| Formula | Symmetry | Theory | Result |
|---|---|---|---|
| SrHg2In2 | I4/mmm | DFT-PBEsol | cell volume V (10 atoms) 264.3 Å³; volume per atom 26.43 Å³ |
| Ru1 Sb4 | C222_1 | SevenNet-l3i5 (machine-learned potential) | volume of the conventional unit cell (Z = 4) 516.5 Å³ |
| Ca1 In5 Sc4 | P4/mmm | DFT (r2SCAN) | unit cell volume (Z = 1) 234.3 Å³; volume per atom 23.43 Å³ |
| Al2 O5 W1 | P-1 | DFT (r2SCAN) | unit cell volume 331.5 Å³; number of formula units Z 4 |
| Bi1 Sr2 | I4/mmm | DFT (r2SCAN) | unit-cell volume (12 atoms) 474.1 Å³ |
| Cd1 Cl4 Mg1 | C2/m | PBE+D3(BJ) | volume of the unit cell (12 atoms) 281.5 Å³ |
| Ge1 Pd3 Y1 | P4mm | PET-MAD-S 1.6 (machine-learned potential) | unit cell volume (Z = 1) 92.37 Å³ |
| B6 Mo1 Nb1 Ta1 | P-6m2 | DFT (r2SCAN) | unit-cell volume 81.45 Å³; number of formula units Z 1 |
| Hf5 N7 Nb2 | C2/m | DFT-PBE | volume of the conventional unit cell (28 atoms) 323.0 Å³ |
| Ge1 I1 Na1 O6 | P312 | DFT (r2SCAN) | cell volume V 112.1 Å³; number of atoms in the cell 9; volume per atom 12.46 Å³ |
| Hf2N | P-3m1 | DFT (r2SCAN) | volume of the unit cell (Z = 1) 46.49 Å³; volume per atom 15.50 Å³ |
| Al1 Ga3 S1 Te3 | Cm | HSE06+D3 | unit-cell volume (16 atoms) 454.3 Å³ |
| As2 K2 Sn1 | Ibam | PET-MAD-S 1.6 (machine-learned potential) | unit cell volume 682.0 Å³; number of atoms in the cell 20 |
| Ir1 Mg1 O6 Y2 | R3 | DFT (r2SCAN) | unit cell volume (hexagonal axes) 357.0 Å³; number of formula units Z 3 |
| Cu1 Ni1 Pd1 Sn1 | F-43m | DFT-PBE | unit cell volume (16 atoms) 236.4 Å³ |
| Zr20Co6As21 | P-3m1 | DFT (r2SCAN) | conventional cell volume 887.8 Å³; number of atoms in the cell 47 |